When NiPdIn<sub>2</sub> (space group #123) (+2.25% shear strain between [001] and [100]) is calculated with PET-OMat-S (machine-learned potential), the lowest optical phonon at the zone centre (negative if imaginary) is 50.54 cm⁻¹.
We ran DFT-r2SCAN on VRuCoSi3 (space group R3m) (at 3 GPa) and found that its lowest optical phonon at the zone centre (negative if imaginary) is 160.9 cm⁻¹.
When monoclinic diarsenic tritelluride is calculated with PET-MAD-S 1.6+D3(BJ) (machine-learned potential), the lowest optical phonon at the zone centre (negative if imaginary) is 36.45 cm⁻¹.
We ran SevenNet-l3i5 (machine-learned potential) on NiIrFe (space group #107) (remark: doubtful: it relaxed to a cell whose proportions differ from the given one's by over 8%) and found that its lowest optical phonon at the zone centre (negative if imaginary) is 114.9 cm⁻¹.